## CdPb5Se3Te3 (P3m1)
GFN1-xTB (tight binding) results
conventional cell volume: 334.1 Å³
number of formula units Z: 1

## Al2CaF8 (P2_1/m)
GGA-PBEsol results
conventional cell volume: 500.7 Å³
number of formula units Z: 4

## AgAsBa (P6_3/mmc)
HSEsol results
conventional cell volume: 161.0 Å³
number of formula units Z: 2

## K5Nb3O10 (R3m)
r²SCAN results
conventional cell volume (hexagonal axes): 888.8 Å³
number of formula units Z: 3

## BaK2SnTe4 (I-42m)
r²SCAN results
conventional cell volume (Z = 2): 610.9 Å³
volume per atom: 38.18 Å³

## Ca2MgCo9 (R3m)
GGA-PBE results
conventional cell volume (hexagonal axes, 36 atoms): 510.8 Å³

## AuClRb2 (Fm-3m)
HSEsol results
conventional cell volume: 516.3 Å³
number of atoms in the cell: 16

## Ca5Se6Sr (C2/m)
GGA-PBEsol results
conventional cell volume (24 atoms): 627.3 Å³

## InS6Y3 (Cmc2_1)
r²SCAN results
conventional cell volume (Z = 4): 945.3 Å³

## AlAsPTl (P3m1)
MACE-MPA-0 (machine-learned potential) results
conventional cell volume (4 atoms): 101.3 Å³

## CdTe2Zn (Pmc2_1)
HSE results
conventional cell volume: 256.6 Å³
number of formula units Z: 2
volume per atom: 32.08 Å³

## CdCl6RbTl (P312)
r²SCAN results
conventional cell volume (9 atoms): 292.0 Å³

## In2PSb (P3m1)
LDA results
conventional cell volume (4 atoms): 116.3 Å³

## GeO6RuSi (P1)
r²SCAN results
conventional cell volume: 805.0 Å³
number of atoms in the cell: 72

## MgZn3Te4 (P3m1)
r²SCAN results
conventional cell volume: 238.7 Å³
number of atoms in the cell: 8
volume per atom: 29.84 Å³

## η-OTi3Zn3
GGA-PBEsol results
conventional cell volume (112 atoms): 1452 Å³
volume per atom: 12.96 Å³